First-principles data

| Crystal | Symmetry | Theory | Formation energy [eV/atom] |
|---|---|---|---|
| SnBe₆Mn₂As₆ | P3̄1m, #162 | r2SCAN | -0.15 |
| Zr₂PaLi₃Se₆ | C2/m, #12 | r2SCAN | -1.53 |
| C₁₆H₁₉ClO₂S | P1̄, #2 | r²SCAN+rVV10 | -0.16 |
| ZrH₂I₆ | C2/c, #15 | r²SCAN+rVV10 | -0.57 |
| Pb₃PdBa | I4mm, #107 | PBEsol | -0.49 |
| ushkovite (MgFe₂(PO₄)₂(OH)₂·8H₂O) | - | r²SCAN+U | -1.54 |
| ZrNiSi | P-62m | r2SCAN | -0.86 |
| In₄TlS₅Br | P2₁/m, #11 | r2SCAN | -0.79 |
| Nb₅C₂N₃ | P6̄m2, #187 | OFR2 | -1.00 |
| CrAg₂H₂F₈ | C2/m, #12 | r²SCAN+U | -1.95 |
| UAgBr₅ | C2/c, #15 | r²SCAN+rVV10 | -1.22 |
| Ga₂MnTe₃S | P1, #1 | r²SCAN+rVV10 | -0.54 |
| SnBePAs | I2₁2₁2₁, #24 | LDA | -0.20 |
| Ga₃In₃N₅As | P3m1, #156 | PET-OMat-S (machine-learned potential) | -0.11 |
| IrLa₂ | Pnma, #62 | revTPSS | -0.42 |
| TaSnCu₂Te₅ | C222₁, #20 | r²SCAN+rVV10 | -0.20 |
| CoCeH₆ | R3̄m, #166 | r2SCAN | -0.44 |
| V₅Ge | Cmmm, #65 | r2SCAN | -0.22 |
| Mn₄GeS₈ | F222, #22 | r2SCAN | -0.73 |
| La2Co2Ga2C | C2/m | r2SCAN | -0.45 |
| Mo₂InAgO₈ | C2, #5 | r2SCAN | -1.81 |
| Mn4GaGe | Cmcm | SevenNet-l3i5 (machine-learned potential) | -0.06 |
| GaZn₃Ir₂Sr₂ | Cm, #8 | r2SCAN | -0.42 |
| RbFe₂Se₂ | I4/mmm, #139 | PBEsol | -0.48 |